{"compound": "rhombohedral Y2Zn2Se", "space_group": "R-3m", "method": "r²SCAN", "formation energy [eV per atom]": -1.07}
{"compound": "tetragonal Sr2TeF2", "space_group": "I4/mmm", "method": "LDA", "remark": "doubtful: it includes the strain energy of another functional's geometry", "formation energy [eV per atom]": -3.20}
{"compound": "monoclinic MgZnSnO4", "space_group": "Cm", "method": "WC", "remark": "doubtful: it includes the strain energy of another functional's geometry", "formation energy [eV per atom]": -1.91}
{"compound": "tetragonal MgZn2BeTe4", "space_group": "I-4", "method": "r²SCAN", "formation energy [eV per atom]": -0.64}
{"compound": "cubic Y3ScO", "space_group": "Pm-3m", "method": "LDA", "formation energy [eV per atom]": -1.30}
{"compound": "trigonal KCdSbBr6", "space_group": "P312", "method": "GGA-PBEsol", "formation energy [eV per atom]": -1.09}
{"compound": "Ce2BiN", "space_group": "P4/nmm", "method": "r2SCAN+rVV10", "formation energy [eV per atom]": -1.45}
{"compound": "triclinic C15H14CoN2O4", "space_group": "P-1", "method": "r2SCAN+rVV10", "formation energy [eV per atom]": -0.27}
{"compound": "2H-vanadium(IV) telluride", "space_group": "P63/mmc", "method": "HSE06", "remark": "doubtful: it includes the strain energy of another functional's geometry", "formation energy [eV per atom]": -0.46}
{"compound": "orthorhombic CaAuGe", "space_group": "Imm2", "method": "r²SCAN", "formation energy [eV per atom]": -0.78}
{"compound": "cubic Mg2PdAu", "space_group": "Fm-3m", "method": "r²SCAN", "formation energy [eV per atom]": -0.67}
{"compound": "rhombohedral V2ZnN", "space_group": "R-3m", "method": "vdW-DF-C09", "formation energy [eV per atom]": -0.95}
{"compound": "hexagonal La5Pb3I", "space_group": "P63/mcm", "method": "r²SCAN", "formation energy [eV per atom]": -0.96}
{"compound": "trigonal Li3HoSb2", "space_group": "P-3m1", "method": "r²SCAN", "formation energy [eV per atom]": -0.96}
{"compound": "MgCdCu2O4", "space_group": "Cmmm", "method": "RPA@r2SCAN", "formation energy [eV per atom]": -1.30}
{"compound": "BaRhTeO6", "space_group": "P312", "method": "MACE-MPA-0 (machine-learned potential)", "formation energy [eV per atom]": -1.65}
{"compound": "rhombohedral ordered CsSn0.5Ge0.5I3", "space_group": "R3m", "system": "superlattice, 2/2 stacking", "method": "GGA-PBEsol", "formation energy [eV per atom]": -1.09}
{"compound": "monoclinic Na2Pu2O7", "space_group": "C2/m", "method": "r²SCAN", "formation energy [eV per atom]": -2.60}
{"compound": "tetragonal V4Co5P5", "space_group": "I-4", "method": "PET-OMat-S (machine-learned potential)", "formation energy [eV per atom]": -0.61}
{"compound": "SrVO(PO4)", "space_group": "C2/c", "method": "r2SCAN+U", "formation energy [eV per atom]": -2.90}
{"compound": "orthorhombic magnesium tellurite", "space_group": "Pbca", "method": "r²SCAN", "formation energy [eV per atom]": -1.90}
{"compound": "tetragonal Mn4CuAl5", "space_group": "P4/mmm", "method": "r²SCAN", "formation energy [eV per atom]": -0.31}
{"compound": "tetragonal ZrCoRhSi2", "space_group": "I-4m2", "method": "r²SCAN", "formation energy [eV per atom]": -0.88}
{"compound": "orthorhombic AgHg2BSe3S", "space_group": "Pmn21", "method": "HSE06", "formation energy [eV per atom]": -0.26}